{"compound": "Y2Zn2Al", "space_group": "Cmmm", "method": "r²SCAN", "first-neighbor distance r(Zn–Zn) [Å]": 2.56, "Zn–Al nearest-neighbor distance [Å]": 2.77, "Y–Zn nearest-neighbor distance [Å]": 3.02}
{"compound": "orthorhombic TaSe5", "space_group": "Cmcm", "method": "r2SCAN+rVV10", "first-neighbor distance r(Se–Se) [Å]": 2.33, "Ta–Se nearest-neighbor distance [Å]": 2.61}
{"compound": "orthorhombic Rh4CrMo", "space_group": "Amm2", "method": "r²SCAN", "first-neighbor distance r(Rh–Rh) [Å]": 2.66, "Cr–Rh nearest-neighbor distance [Å]": 2.67, "Mo–Rh nearest-neighbor distance [Å]": 2.68}
{"compound": "La2AsTe", "space_group": "P4/mmm", "method": "r2SCAN+rVV10", "La–As nearest-neighbor distance [Å]": 3.16, "La–Te nearest-neighbor distance [Å]": 3.16}
{"compound": "cubic SnIrPa", "space_group": "F-43m", "method": "r²SCAN", "Ir–Sn nearest-neighbor distance [Å]": 2.86, "Pa–Ir nearest-neighbor distance [Å]": 2.86}
{"compound": "ZnAl8", "space_group": "I4/mmm", "method": "r²SCAN", "first-neighbor distance r(Al–Al) [Å]": 2.80, "Zn–Al nearest-neighbor distance [Å]": 2.81}
{"compound": "orthorhombic ZnAuLa", "space_group": "Pnma", "method": "r²SCAN", "Au–Zn nearest-neighbor distance [Å]": 2.69, "La–Au nearest-neighbor distance [Å]": 3.16}
{"compound": "Tl2LaYSe4", "space_group": "P2/m", "method": "r2SCAN+rVV10", "Y–Se nearest-neighbor distance [Å]": 2.88, "La–Se nearest-neighbor distance [Å]": 2.99, "Tl–Se nearest-neighbor distance [Å]": 3.27}
{"compound": "MnPtCuGa", "space_group": "F-43m", "method": "r²SCAN", "Mn–Cu nearest-neighbor distance [Å]": 2.62, "Pt–Cu nearest-neighbor distance [Å]": 2.62, "Pt–Ga nearest-neighbor distance [Å]": 2.62}
{"compound": "triclinic Tm2(C2O4)3·6H2O", "space_group": "P-1", "method": "r2SCAN+rVV10", "H–O nearest-neighbor distance [Å]": 0.97, "C–O nearest-neighbor distance [Å]": 1.25, "Tm–O nearest-neighbor distance [Å]": 2.26}
{"compound": "trigonal PaKRbCl6", "space_group": "P-31c", "method": "r2SCAN+rVV10", "Pa–Cl nearest-neighbor distance [Å]": 2.65, "K–Cl nearest-neighbor distance [Å]": 3.11, "Rb–Cl nearest-neighbor distance [Å]": 3.25}
{"compound": "trigonal EuK3Sb2O6", "space_group": "P-3m1", "method": "r²SCAN", "Sb–O nearest-neighbor distance [Å]": 1.93, "Eu–O nearest-neighbor distance [Å]": 2.31, "K–O nearest-neighbor distance [Å]": 2.86}